Computed values

r2SCAN+rVV10 gives monoclinic Bi2Co [C2/m] a mean net atomic charge of Co from Bader analysis of -0.14 e and a mean net atomic charge of Bi from Bader analysis of 0.07 e.
HSE predicts that a F–Al defect pair (F_i–Al_Ge) in germanium-I (remark: shallow levels aren't counted) has an upper limit of the stable charge-state range of 0 e and a lowest stable net charge of -2 e.
HSE predicts that rhombohedral F6GeK2Mn [R-3] (under biaxial strain of -1% in the (0001) plane) has a strain along the (0001) plane normal of 1.195 %.
HSE predicts that a vacancy–Al defect pair (V_O–Al_Hf) in monoclinic hafnium oxide has a magnetic moment (q = +2) of 1 Bohr magnetons, a magnetic moment (q = +1) of 0 Bohr magnetons, a magnetic moment (q = 0) of 1 Bohr magnetons, a magnetic moment (q = -1) of 0 Bohr magnetons and a magnetic moment (q = -2) of 1 Bohr magnetons.
r²SCAN predicts that rhombohedral B4CsO6 [R-3] has an average surface energy of the equilibrium crystal shape of 0.21 J m-2, a fractional area of the dominant set of symmetry-equivalent faces on the Wulff polyhedron of 74 %, a flatness of the equilibrium crystal shape of 2.8, an elongation of the Wulff shape of 1, a sphericity of the Wulff shape of 0.69 and a ΔEf (5 nm particle) of -2.410 eV per atom.
r2SCAN+U gives cubic CrF6Y [Fm-3m] a volume per atom of 17 Å³/atom.
r²SCAN predicts that hexagonal BBeTa [P63/mmc] has a shear modulus G of 240 GPa and a Young's modulus of 548 GPa.
r2SCAN with HSE06 band edges gives an O-site vacancy (V_O) in trigonal O6SnSrTe [P312] (remark: further charges may be stable) a transition level ε(+1/+2) measured from the VBM of 1.94 eV, a transition level ε(+1/+2) measured down from the CBM of 2.65 eV, a transition level ε(0/+1) measured from the VBM of 2.35 eV and a transition level ε(0/+1) measured down from the CBM of 2.24 eV.
r2SCAN+rVV10 gives C16H9MnO6 [P-1] a mean net atomic charge of Mn from Bader analysis of 1.04 e, a mean net atomic charge of H from Bader analysis of 0.17 e, a mean net atomic charge of C from Bader analysis of 0.29 e and a mean net atomic charge of O from Bader analysis of -1.22 e.
HSE predicts that monoclinic Cu3PSSe3 [Cm] has a calculated direct gap Eg^dir of 1.26 eV and a calculated E_gap with SO coupling of 1.10 eV.
HSE predicts that a triclinic AlCu2InSSe3(0 1 -1) slab [P1] (outermost layer Se, subsurface Al, from the bulk band edges) has an E_vac − E_CBM of 4.2 eV.
r²SCAN gives monoclinic LaMoN3 [C2/c] a formation energy relative to the convex hull of 0.0 meV atom⁻¹, a cohesive energy (E_coh) of 5.89 eV per atom and a density ρ of 5.63 g/cm³.
r²SCAN gives orthorhombic ordered Ba0.5Sr0.5Pt5 [Pmmm] a ρλ figure of merit along the worst transport axis of 17.1 ×10⁻¹⁶ Ω m².
r²SCAN gives a perovskite lanthanum scandate(1 2 1) slab a surface energy of 1.2 J m-2.
r2SCAN with HSE06 band edges predicts that a Ca-site vacancy (V_Ca) in trigonal Ca2O3Sr [P-3m1] (at the allowed chemical potentials that minimize its formation energy) has a defect formation energy of the +1 charge state for EF at the valence band edge of 3.89 eV, a defect formation energy of the -1 charge state for EF at the valence band edge of 4.38 eV and a defect formation energy of the -2 charge state for EF at the valence band edge of 5.83 eV.
r²SCAN gives rhombohedral Cl2Ho2S [R-3m] a ρph(300 K) along the most conductive axis of 61.09 μΩ cm.
r²SCAN predicts that SrCaAu2 [Amm2] has an intraband plasma frequency of 4.34 eV, an RMS Fermi velocity of 5.42 ×10⁵ m/s, a resistivity–mean free path product (ρλ) of 16.4 ×10⁻¹⁶ Ω m², a smallest intraband plasma frequency of 3.88 eV, a plasma frequency along the direction where it is highest of 5.13 eV and a ρλ along the most favorable axis of 13.0 ×10⁻¹⁶ Ω m².
r²SCAN predicts that rhombohedral Pr3Pt4 [R-3] has a σ_abs/V for a small spherical nanoparticle in water at λ = 400–700 nm of 14 μm²/μm³ and a σ_abs/V for a small spherical nanoparticle in water at λ = 700–1350 nm of 4.9 μm²/μm³.
PET-OMat-S (machine-learned potential) gives NaGeO6I [P312] (-2% biaxial strain in the (0001) plane) a volume per atom of 13 Å³/atom.
r2SCAN+rVV10 predicts that monoclinic F8In2Mg3 [C2/m] has a C11 of 18.6 GPa, a C12 of 9.9 GPa, a C13 of 16.6 GPa, a C22 of 81.0 GPa, a C23 of 18.2 GPa and a C33 of 63.4 GPa.
r²SCAN gives orthorhombic Ni6ScZn6 [Immm] a volume per atom of 13 Å³/atom.
r²SCAN gives tetragonal AgCu2Y3 [P4/mmm] a C11 of 118 GPa, a C12 of 50.0 GPa, a C13 of 53.4 GPa, a C33 of 117 GPa, a C44 of 36.0 GPa and a C66 of 35.2 GPa.
r2SCAN+rVV10 gives rhombohedral AgI6Na2Sc [R3] a main component Vzz of the EFG tensor at Ag of 13.2 ×10²¹ V/m², an EFG asymmetry parameter η at the Ag site of 0.00, a main component Vzz of the EFG tensor at Sc of 0.071 ×10²¹ V/m², an EFG asymmetry parameter η at the Sc site of 0.00, a Sc quadrupolar coupling constant CQ (absolute value) of 0.377 MHz and a maximum scandium nuclear quadrupole resonance (NQR) frequency of 0.081 MHz.
r²SCAN predicts that IrPd4Al5 [P4/mmm] has a width of the energy range where the principal components of Re ε differ in sign of 0.00 eV and an average interband dielectric loss factor ε″ over the 800–2500 nm band of 21.
r2SCAN+rVV10 with HSE06 band edges gives Nb2Se(001)/Bi12GeO20(110) (remark: this method failed a lab check: a barrier's change between two metals on one substrate) an electron Schottky barrier of 0.269 eV and a hole Schottky barrier of 3.10 eV.
r2SCAN with HSE06 band edges predicts that a native O interstitial (O_i) in ilmenite zinc metastannate has an unpaired-spin count for q = +2 of 0.00, an unpaired-spin count for q = +1 of 1, an unpaired-spin count for q = 0 of 0.00 and an unpaired-spin count for q = -2 of 0.00.
r²SCAN predicts that monoclinic AuGaZn3 [P21] has a Ga 4p electron count per atom (filled states) of 3.2 and a band center ε_4p − EF of occupied Ga states of -3.93 eV.
GGA-PBE predicts that cristobalite-type boron phosphate has a calculated direct gap Eg^dir of 7.41 eV.
r2SCAN + spin-orbit coupling gives n-type carriers in calcium titanate-type magnesium aluminate a thermoelectric power (TEP) at 900 K with doping of 1e+18 per cubic centimetre of -514 μV K⁻¹, a thermoelectric power (TEP) at 900 K with doping of 1e+19 per cubic centimetre of -318 μV K⁻¹ and a thermoelectric power (TEP) at 900 K with doping of 1e+20 per cubic centimetre of -140 μV K⁻¹.
r2SCAN + spin-orbit coupling gives hexagonal C3Ca3N3Rh [P63/m] (remark: The undoped crystal's own electrons and holes change the coefficient by 10 μV/K or more up to 10¹⁸ per cm³ at 600 K and up to 10¹⁹ at 900 K, and the second set's often at heavier doping and lower temperature too. Those values, of which some even have their sign reversed, hang on the gap, and on giving electrons and holes the same relaxation time. r2SCAN usually makes a gap too narrow. HSE06 gives these bands a gap of 1.29 eV) a Seebeck coefficient α at 600 K without doping of -463 μV K⁻¹ and a Seebeck coefficient α at 900 K without doping of -354 μV K⁻¹.
r2SCAN with HSE06 band edges gives Er3Si5 on Si(111), with segregated Sr (remark: this method failed its lab check; 4f levels left out) an electron Schottky barrier of 0.38 eV and a hole Schottky barrier of 0.74 eV.
r2SCAN+rVV10 gives pyrite-type ruthenium dioxide a density of states within about 0.4 eV of the Fermi energy of 0.500 states/eV per atom.